PBEsol predicts that PtIr2PdGe2Si2 (Pm, no. 6) has a unit cell volume (8 atoms) of 120.1 Å³ and a volume per atom of 15.02 Å³.
PBE gives HP3-SiS2 a unit cell volume of 277.3 Å³ and a number of formula units Z of 4.
AM05 gives SnSi5 (P-3m1) a unit cell volume of 263.3 Å³ and a number of formula units Z of 2.
LDA gives Mo a unit cell volume (2 atoms) of 30.35 Å³.
GFN1-xTB (tight binding) gives Ga3AlP2As2 (P3m1, no. 156) a unit cell volume (8 atoms) of 181.9 Å³.
HSE06 predicts that Hg8Cd7RhO16 (mercury cadmium rhodium oxide) (C2/m, no. 12) has a unit cell volume (64 atoms) of 1038 Å³ and a volume per atom of 16.22 Å³.
GFN1-xTB (tight binding) predicts that SnGe2 (tin germanide) (C222_1, no. 20) (remark: doubtful: it relaxed to a cell whose proportions differ from the given one's by over 8%) has a unit cell volume of 520.8 Å³, a number of formula units Z of 8 and a volume per atom of 21.70 Å³.
r2SCAN predicts that Ag2ZnSiSe4 (I-4, no. 82) has a unit cell volume (16 atoms) of 386.0 Å³.
r²SCAN+rVV10 predicts that HfTiTe4 (hafnium titanium telluride) (P2/m, no. 10) has a unit cell volume (6 atoms) of 174.3 Å³ and a volume per atom of 29.05 Å³.
vdW-DF3-opt2 predicts that the Ce-Ir compound CeIr2 (Fd-3m, no. 227) has a unit cell volume (24 atoms) of 435.1 Å³.
HSEsol predicts that Li2Sn3Br8 (lithium tin bromide) (P-1, no. 2) has a unit cell volume (Z = 2) of 784.7 Å³ and a volume per atom of 30.18 Å³.
SevenNet-l3i5 (machine-learned potential) predicts that AgLiHgSiSe4 (I-4) has a unit cell volume (Z = 2) of 415.5 Å³.